| Formula | Space group | System | Method | Remark | Result |
|---|---|---|---|---|---|
| monoclinic AgZnGaTe₃ | #8 | H interstitial | HSE06 | - | charge-state transition level (+1/−1) referenced to the VBM 0.62 eV; charge-state transition level (+1/−1) under the CBM 0.36 eV |
| monoclinic Ag₂CdSiTe₂Se₂ | #5 | Al atom occupying a Si lattice site | r2SCAN+rVV10 with HSE06 band edges | - | acceptor ionization energy (0/−1) 0.10 eV; charge-state transition level (0/−1) under the CBM 1.23 eV |
| monoclinic InGaZnO₄ | #10 | F interstitial paired with a N atom occupying an O lattice site, ordered mixed crystal | PBE0 | N_O–F_i can rearrange into a lower defect | charge-state transition level (−1/−2) referenced to the VBM 2.89 eV |
| Ba2B4Se13 | P21/c | interstitial H | DD-RSH-CAM | - | charge-state transition level (+1/−1) referenced to the VBM 1.17 eV; charge-state transition level (+1/−1) under the CBM 1.54 eV |